Within LDA, the hafnium tantalum palladium silicide HfTaPdSi₂ [Cm, No. 8] (remark: doubtful: it includes the strain energy of another functional's geometry) is found to have a ΔH_mix relative to Hf₂PdSi₂ (Immm) and Ta₂PdSi₂ (Immm) of -18.04 meV/atom.